{"compound": "Ba3ZrSn2O9", "space_group": "Cmmm, orthorhombic", "method": "MACE-MPA-0+D3(BJ) (machine-learned potential)", "unit cell volume [Å³]": 439.4, "number of atoms in the cell": 30}
{"compound": "ScIrSn", "space_group": "F-43m, cubic", "method": "LDA", "unit cell volume (Z = 4) [Å³]": 243.5}
{"compound": "Rh3GeBi2", "space_group": "Cmc2_1, orthorhombic", "method": "r2SCAN+D3(BJ)", "unit cell volume [Å³]": 448.4, "number of formula units Z": 4}
{"compound": "Mg4Rh2Ag3", "space_group": "P-3m1, trigonal", "method": "PET-OMAD-S (machine-learned potential)", "unit cell volume [Å³]": 144.1, "number of formula units Z": 1}